With PBEsol, we obtain for Ru<sub>2</sub>Si<sub>2</sub>Y (I4/mmm) a volume of the unit cell of 162.6 Å³, a number of atoms in the cell of 10 and a volume per atom of 16.26 Å³.

Calculations on Bi<sub>2</sub>FeO<sub>6</sub>Ru (R3) with PBE (remark: not the ground state) yield a cell volume (hexagonal axes, Z = 3) of 384.9 Å³.

With r2SCAN+rVV10, we obtain for H<sub>4</sub>Li<sub>2</sub>Mg (Pbam) a volume of the conventional unit cell (Z = 2) of 130.5 Å³ and a volume per atom of 9.320 Å³.

Calculations on Ge<sub>4</sub>Hf<sub>4</sub>NiPt<sub>3</sub> (R3m) with PBEsol yield a cell volume V (hexagonal axes) of 661.7 Å³, a number of formula units Z of 3 and a volume per atom of 18.38 Å³.

With r2SCAN+rVV10, we obtain for CsNaS<sub>4</sub>Sb<sub>2</sub> (P2/c) a unit cell volume of 468.5 Å³, a number of formula units Z of 2 and a volume per atom of 29.28 Å³.

With PET-OMAD-S (machine-learned potential), we obtain for B<sub>8</sub>Hf<sub>3</sub>Nb (P6/mmm) a unit cell volume of 114.6 Å³ and a number of formula units Z of 1.

With r2SCAN, we obtain for AlAu<sub>2</sub>Sr<sub>2</sub> (Fdd2) a unit cell volume (40 atoms) of 1070 Å³.

With r2SCAN, we obtain for Rb2ZrCl2I4 (C2/m) a unit cell volume (18 atoms) of 697.9 Å³ and a volume per atom of 38.77 Å³.

Calculations on K<sub>2</sub>Mn<sub>2</sub>O<sub>9</sub>Si<sub>3</sub> (Pc) with r2SCAN yield a unit-cell volume of 449.0 Å³ and a number of formula units Z of 2.

Calculations on GaNaS<sub>2</sub> (I-42d) with r2SCAN yield a unit cell volume (16 atoms) of 366.9 Å³.

With HSE06, we obtain for B<sub>8</sub>MnRe (P2/m) (remark: doubtful) a unit cell volume (Z = 1) of 76.86 Å³.

Calculations on ScAlO3 (R-3c) with MACE-MPA-0 (machine-learned potential) yield a volume of the conventional unit cell (hexagonal axes) of 289.4 Å³ and a number of atoms in the cell of 30.

With PBEsol, we obtain for AuRu (P-6m2) a volume of the unit cell (2 atoms) of 30.34 Å³.

With r2SCAN, we obtain for Rh2SnSi (Pmmn) a volume of the conventional unit cell of 131.6 Å³ and a number of atoms in the cell of 8.

With r2SCAN, we obtain for Ba<sub>2</sub>CeO<sub>6</sub>Sn (I4/m) a unit cell volume of 313.6 Å³ and a number of atoms in the cell of 20.

With PBEsol, we obtain for AsHg<sub>2</sub>I (R3m) a conventional cell volume (hexagonal axes) of 400.5 Å³ and a number of atoms in the cell of 12.

Calculations on LiO<sub>6</sub>SV (Pna2<sub>1</sub>) with r2SCAN+U yield a volume of the conventional unit cell of 427.7 Å³, a number of atoms in the cell of 36 and a volume per atom of 11.88 Å³.

Calculations on BiO<sub>6</sub>Pb<sub>2</sub>Ta (P4/mmm) with r2SCAN+rVV10 yield a unit cell volume of 150.6 Å³ and a number of atoms in the cell of 10.

Calculations on Mn<sub>2</sub>Pb<sub>2</sub>S<sub>3</sub>Te (Pm) with optPBE-vdW yield a unit cell volume of 219.6 Å³ and a number of formula units Z of 1.

With PBE, we obtain for Ca5Ni2B4N6 (C2) a unit cell volume (Z = 2) of 455.6 Å³ and a volume per atom of 13.40 Å³.

Calculations on CuGaO3 (R-3) with r2SCAN+rVV10 yield a unit-cell volume (hexagonal axes) of 285.3 Å³ and a number of formula units Z of 6.

With BLYP, we obtain for GeI<sub>6</sub>TlY (P312) a unit cell volume of 443.3 Å³, a number of atoms in the cell of 9 and a volume per atom of 49.25 Å³.

With r2SCAN, we obtain for SrCu2SiSe4 (I-42m) a conventional cell volume (16 atoms) of 367.0 Å³ and a volume per atom of 22.94 Å³.

Calculations on rhombohedral Bi2Se3 (R-3m) with PET-MAD-S 1.6+D3(BJ) (machine-learned potential) yield a unit cell volume (hexagonal axes, Z = 3) of 431.8 Å³.